r²SCAN gives AuCdSm (space group P-62m, No. 189) a unit cell volume of 210.4 Å³ and a number of atoms in the cell of 9.
Stillinger-Weber (force field) predicts that Cd4STe7Zn4 (space group Cm, No. 8) has a unit cell volume of 952.5 Å³, a number of formula units Z of 2 and a volume per atom of 29.76 Å³.
WC predicts that Ag2ScInS4 (space group I-4) has a unit cell volume of 379.5 Å³ and a number of atoms in the cell of 16.
TM gives Au3CuMg2Y2 (space group I4mm, No. 107) a unit cell volume (Z = 2) of 312.0 Å³.
HSE06+D3 gives BSF (space group P63mc) a unit cell volume (Z = 2) of 81.12 Å³.
r²SCAN predicts that Al4Bi2PSb (space group I-4, No. 82) has a unit cell volume of 449.6 Å³, a number of formula units Z of 2 and a volume per atom of 28.10 Å³.
MACE-MPA-0 (machine-learned potential) gives CGeLi2 (space group P63/mmc, No. 194) a unit cell volume of 98.75 Å³ and a number of formula units Z of 2.
r2SCAN+rVV10 predicts that LaTe6Y4 (space group Cmcm, No. 63) has a unit cell volume (44 atoms) of 1368 Å³.